r2SCAN predicts that gamma-sodium fluoroberyllate (Na2BeF4) (Pnma, #62) has an isochoric heat capacity (50 K) of 23.8 J/(mol K), an isochoric heat capacity (100 K) of 67.2 J/(mol K), an isochoric heat capacity (200 K) of 115.5 J/(mol K), an isochoric heat capacity (298 K) of 137.9 J/(mol K), an isochoric heat capacity (600 K) of 162.4 J/(mol K) and an isochoric heat capacity (1000 K) of 170.1 J/(mol K).